Simulation summary

| formula | symmetry | system | theory | result | experimental value |
|---|---|---|---|---|---|
| TeO3 | P6322, no. 182 | - | DFT (r2SCAN) | S_vib at 50 K 2.0 J/(mol K); S_vib at 100 K 10.8 J/(mol K); S_vib at 200 K 36.4 J/(mol K); S_vib at 298 K 61.2 J/(mol K); S_vib at 600 K 118.4 J/(mol K); S_vib at 1000 K 166.4 J/(mol K) | TeO3 (R-3c): standard entropy 63.48 J/(mol K) (298 K) |
| Rb3TlPu3Se8 | R-3m, no. 166 | - | r²SCAN+rVV10 | formation energy relative to the convex hull 54 meV atom⁻¹; cohesive energy 3.97 eV/atom; Fermi-level density of states 0.64 per eV per atom; bare linear specific-heat coefficient γ_b 22.5 mJ/(mol K²); crystallographic density D_x 6.18 g/cm3; formation energy per atom including spin-orbit coupling -1.462 eV/atom | - |
| MgZn3(CO3)4 | R-3, no. 148 | - | DFT (r2SCAN) | S_vib at 50 K 12 J/(mol K); S_vib at 100 K 66 J/(mol K); S_vib at 200 K 194 J/(mol K); S_vib at 298 K 302 J/(mol K); S_vib at 600 K 556 J/(mol K); S_vib at 1000 K 778 J/(mol K) | - |
| Sr2PdAuP2 | P-6m2 | - | DFT (r2SCAN) | formation energy relative to the convex hull 0.0 meV atom⁻¹; cohesive energy 4.08 eV/atom; Fermi-level density of states 0.18 per eV per atom; bare linear specific-heat coefficient γ_b 2.58 mJ/(mol K²); crystallographic density D_x 6.63 g/cm3; formation energy per atom including spin-orbit coupling -1.101 eV/atom | - |
| Y5In2Ga2 | Cmce | - | DFT (r2SCAN) | formation energy relative to the convex hull 60 meV atom⁻¹; cohesive energy 4.06 eV/atom; Fermi-level density of states 0.71 per eV per atom; bare linear specific-heat coefficient γ_b 15.03 mJ/(mol K²); crystallographic density D_x 5.61 g/cm3 | - |
| Ti6AgAu | Pm-3, no. 200 | - | PBEsol+DMFT | Sommerfeld coefficient 23.080 mJ/(mol K²) | - |
| NaGaTe2 | I4/mcm, no. 140 | - | r²SCAN, harmonic | ratio of the frequencies just above and just below the lowest phonon gap in r2SCAN (1 for a gapless spectrum) 1.06; r2SCAN ZPE 20.2 meV atom⁻¹; S_vib(298 K, r2SCAN) 180.8 J/(mol K) | - |
| NaAg2Cd4 | I4/mmm, no. 139 | - | DFT (r2SCAN) | formation energy relative to the convex hull 24 meV atom⁻¹; cohesive energy 1.66 eV/atom; Fermi-level density of states 0.35 per eV per atom; bare linear specific-heat coefficient γ_b 5.74 mJ/(mol K²); crystallographic density D_x 7.70 g/cm3 | - |
| Rh2As | Fm-3m, no. 225 | - | r²SCAN, harmonic, at constant volume | C_v (r2SCAN, harmonic, T = 298 K) 69.6 J/(mol K) | - |
| Co5Ge | P-3m1, no. 164 | at 2.5 GPa | PBEsol+DMFT | Sommerfeld coefficient 179.22 mJ/(mol K²) | - |
| ZnBeTe2 | Pmc21, no. 26 | - | r²SCAN+rVV10 | S_vib at 50 K 18.8 J/(mol K); S_vib at 100 K 50.8 J/(mol K); S_vib at 200 K 99.6 J/(mol K); S_vib at 298 K 134.0 J/(mol K); S_vib at 600 K 199.6 J/(mol K); S_vib at 1000 K 249.6 J/(mol K) | - |
| CsCuAuS2 | Cmme, no. 67 | - | r²SCAN+rVV10 | formation energy relative to the convex hull 31 meV atom⁻¹; cohesive energy 3.61 eV/atom; Fermi-level density of states 0.35 per eV per atom; bare linear specific-heat coefficient γ_b 4.10 mJ/(mol K²); crystallographic density D_x 6.13 g/cm3; formation energy per atom including spin-orbit coupling -0.636 eV/atom | - |